Computed values

[DFT-PBE] monoclinic Co1 Ge4 Ni2 Pd1 [Pm]: unit-cell volume = 115.7 Å³, number of formula units Z = 1, volume per atom = 14.46 Å³
[DFT-r2SCAN] ZrNi3Si2 [C2/m]: unit-cell volume = 467.4 Å³, number of formula units Z = 6, volume per atom = 12.98 Å³
[DFT-HSE06] orthorhombic B4 In1 P5 [Imm2]: unit-cell volume (Z = 2) = 274.7 Å³
[SevenNet-0 (machine-learned potential)] tetragonal Gd1 Nb2 O8 Y1 [I-4m2]: unit-cell volume = 368.9 Å³, number of atoms in the cell = 24
[MACE-MPA-0 (machine-learned potential)] monoclinic Ag3 Cu2 Ir1 Ni1 [Cm]: unit-cell volume = 206.4 Å³, number of formula units Z = 2
[DFT-PBEsol] orthorhombic Hg2 Mg1 Se3 [Cmc21]: unit-cell volume = 669.7 Å³, number of atoms in the cell = 24
[DFT-r2SCAN] cubic Nb1 Ta24 W7 [Fm-3m]: unit-cell volume (128 atoms) = 2235 Å³, volume per atom = 17.46 Å³
[GFN1-xTB (tight binding)] orthorhombic Si7 Sn3 [Imm2]: unit-cell volume (20 atoms) = 491.2 Å³
[rev-vdW-DF2] trigonal S5 Se1 Sn2 Ti1 [P3m1]: unit-cell volume (Z = 1) = 199.9 Å³, volume per atom = 22.21 Å³
[DFT-r2SCAN] double perovskite barium nickel tungstate: unit-cell volume = 527.1 Å³, number of formula units Z = 4
[DFT-r2SCAN] orthorhombic Cu1 Li1 O8 Pu2 [Cmmm]: unit-cell volume = 285.8 Å³, number of formula units Z = 2
[PET-MAD-S 1.6 (machine-learned potential)] LiRaAgAs2 [I-4m2]: unit-cell volume = 239.4 Å³, number of atoms in the cell = 10
[DFT-PBEsol] SrCu2Ga [R-3m]: unit-cell volume (hexagonal axes) = 245.8 Å³, number of formula units Z = 3
[DFT-r2SCAN] La2MgIrO6 [P21/c]: unit-cell volume (20 atoms) = 248.2 Å³, volume per atom = 12.41 Å³
[DFT-r2SCAN] tetragonal Pt3 Rh1 Th1 U1 [P-4m2]: unit-cell volume = 240.5 Å³, number of formula units Z = 2
[SevenNet-l3i5 (machine-learned potential)] ScHfZn2 [P4/mmm]: unit-cell volume = 73.45 Å³, number of formula units Z = 1
[DFT-PBEsol] trigonal Al1 In5 N6 [P31m]: unit-cell volume = 174.2 Å³, number of atoms in the cell = 12, volume per atom = 14.51 Å³
[PET-MAD-S 1.6 (machine-learned potential)] cubic Al1 Pd1 Rh1 Zr1 [F-43m]: unit-cell volume (Z = 4) = 257.3 Å³
[DFT-r2SCAN] rhombohedral Mg2 Mo1 O6 V1 [R3]: unit-cell volume (hexagonal axes) = 309.9 Å³, number of formula units Z = 3
[r²SCAN-L] MgZn3Se2S2 [Cmm2]: unit-cell volume = 351.5 Å³, number of atoms in the cell = 16, volume per atom = 21.97 Å³
[PBE+D3(BJ)] 2H-tantalum(IV) sulfide: unit-cell volume = 113.7 Å³, number of atoms in the cell = 6
[r²SCAN+rVV10] BiMnSe2Br [C2/m]: unit-cell volume (Z = 4) = 512.4 Å³
[r²SCAN+rVV10] monoclinic Hf2 S6 Ti1 [C2/m]: unit-cell volume (Z = 2) = 385.3 Å³, volume per atom = 21.41 Å³
[DFT-PBEsol] orthorhombic Hf2 Nb1 Rh6 Zn3 [Immm]: unit-cell volume (Z = 2) = 353.1 Å³